compound & space group & case & theory & remark & result \\
\hline
film of ThTe (110) on orthorhombic CsPbBr$_3$ (010) & - & - & r2SCAN+rVV10 & - & shortest film–substrate distance 2.95 angstrom \\
Sr$_3$MgIr$_2$O$_9$ & P$\bar{3}$m1, no. 164 & - & r2SCAN & metallic, and in good metals electrons carry most of the heat & ratio of bulk to shear moduli (K/G) 1.90; compressional wave velocity 6.08 km/s; transverse speed of sound 3.38 km/s; average sound velocity 3.77 km/s; Debye temperature θ$_D$ 486 K; amorphous limit of the lattice thermal conductivity 1.3 W/(m·K) \\
Ca$_4$PdO$_6$ & R$\bar{3}$c, no. 167 & (11$\bar{2}$0) face, outermost layer Ca$_2$O$_2$, subsurface Ca & r2SCAN & - & outward relaxation of surface O atoms relative to the slab center -0.03 angstrom; outward relaxation of surface Ca atoms relative to the slab center -0.25 angstrom \\
NiPtF$_6$ & R$\bar{3}$, no. 148 & - & HSE06 & doubtful: the cell and its end members may not have kept one structure & formation energy referenced to the R$\bar{3}$c phases of PtF$_3$ and NiF$_3$ -377.0 meV/atom \\